First-principles data

Tl(0001) on CdTe(111)B by r²SCAN+rVV10 -> shortest distance across the interface 2.91 Å, dipole-induced potential shift at the interface -0.676 eV
Ta2C(0001) on BPO4(100) by r²SCAN+rVV10 -> shortest distance across the interface 2.05 Å, dipole-induced potential shift at the interface -1.02 eV
TaC(100) on In2Si2O7(010) by r²SCAN+rVV10 -> shortest distance across the interface 2.11 Å, dipole-induced potential shift at the interface -0.104 eV
SrNb4O6(001) on KPrTe2(10-14) by r²SCAN+rVV10 -> shortest distance across the interface 2.64 Å, dipole-induced potential shift at the interface -0.905 eV
TaSe3(001) on hexagonal MoS2(0001) by r²SCAN+rVV10 -> shortest distance across the interface 3.14 Å, dipole-induced potential shift at the interface 0.182 eV
V2AlC(0001) on Ag2SO4(001) by r²SCAN+rVV10 -> shortest distance across the interface 2.14 Å, dipole-induced potential shift at the interface 0.308 eV
TiN(100) on B6As(10-11) by r²SCAN+rVV10 -> shortest distance across the interface 2.31 Å, dipole-induced potential shift at the interface -2.93 eV
NiSi2(111) on Bi2Te3(0001) by r²SCAN+rVV10 -> shortest distance across the interface 2.87 Å